First-principles data

According to r²SCAN, GaO (#44) has a volume of 15.3 Å³/atom. According to r2SCAN+rVV10, Np₂SnCl₈ (#12) has a volume of 26.6 Å³/atom. At the LAK level, AgPd (#141) shows a volume of 17.7 Å³/atom. According to GGA-PBEsol, LiSrCuF₆ (#149) (+2.25% uniaxial strain parallel to [11̄00]) has a volume of 13.2 Å³/atom. At the mBEEF level, Sc₂PSe (#123) shows a volume of 19.7 Å³/atom. According to r²SCAN, V₃Pt₅ (#123) has a volume of 14.3 Å³/atom. According to HSE06, HgCd₂Se₂S (#36) has a volume of 27.9 Å³/atom. At the r²SCAN level, ordered Cd₀.₅Zn₀.₅Sb (#19) shows a volume of 26.9 Å³/atom. According to r2SCAN+rVV10, TiTa2Se2S4 (P3m1) has a volume of 21.1 Å³/atom. At the r2SCAN+rVV10 level, HfZrCCl₂ (#156) shows a volume of 18.0 Å³/atom. At the PET-MAD-S 1.6 (machine-learned potential) level, ScTiHfN (#164) shows a volume of 16.0 Å³/atom. At the r²SCAN level, K₂LuIO₆ (#225) shows a volume of 13.5 Å³/atom. According to r²SCAN, ordered Sr₀.₅Ca₀.₅B₆ (#225) has a volume of 10.3 Å³/atom. According to r²SCAN, La5NiZn4 (P4/mmm) has a volume of 25.5 Å³/atom. At the r²SCAN level, Zr₄Pt₇Ge₆ (#229) (pressure: 5 GPa) shows a volume of 16.5 Å³/atom. According to r²SCAN, CaCoIn₅ (#123) has a volume of 22.6 Å³/atom.